Calculated properties

Hf1 Se10 Zr4 (space group R-3m) by GGA-PBEsol -> unit-cell volume (hexagonal axes) 952.9 Å³, number of atoms in the cell 45
H4 Li2 O6 Se1 (space group C2/m) by r2SCAN+D4 -> volume of the conventional unit cell 198.9 Å³, number of atoms in the cell 26
Ca3 Sr2 Zn2 (space group C2/m) by PET-MAD-S 1.6 (machine-learned potential) -> unit-cell volume 508.2 Å³, number of atoms in the cell 14, volume per atom 36.30 Å³
Cl6 Fr2 K1 Tl3 (space group Amm2) by GGA-PBEsol -> unit-cell volume 867.6 Å³, number of formula units Z 2
As2 Bi2 La6 P1 Sb1 (space group C2/m) by r²SCAN -> cell volume (24 atoms) 783.4 Å³
tetragonal Mo2B (space group I4/mcm) by GGA-PBEsol -> conventional cell volume (12 atoms) 143.3 Å³
Hg2 Mg1 Te5 Zn2 (space group Imm2) by MACE-MPA-0 (machine-learned potential) -> cell volume V (20 atoms) 672.4 Å³
Ga1 Pt2 Sc1 (space group I-4m2) by AM05 -> unit-cell volume 125.1 Å³, number of atoms in the cell 8, volume per atom 15.64 Å³
Cd4 O2 S1 Se1 (space group I-4) by r2SCANh -> unit cell volume 335.3 Å³, number of atoms in the cell 16
Pt4 Sn1 Zr1 (space group F-43m) by BEEF-vdW -> unit cell volume 437.8 Å³, number of formula units Z 4
B2 MgY by WC -> cell volume V (Z = 1) 53.00 Å³
Hf1 O4 Sn1 (space group R-3m) by SevenNet-l3i5 (machine-learned potential) -> cell volume V (hexagonal axes, Z = 6) 405.1 Å³, volume per atom 11.25 Å³
Ba1 Hf1 O6 Sr1 Ti1 (space group Pmm2) by DFT-LDA -> unit cell volume 128.5 Å³, number of atoms in the cell 10, volume per atom 12.85 Å³
Ir1 Rh5 W2 (space group Amm2) by r²SCAN -> unit cell volume (16 atoms) 225.7 Å³
Sn2 W1 (space group P6_222) by SevenNet-0 (machine-learned potential) -> unit cell volume 179.9 Å³, number of formula units Z 3
tetragonal thallium indium ditelluride (space group I4/mcm) by GGA-PBEsol -> volume of the conventional unit cell 499.0 Å³, number of atoms in the cell 16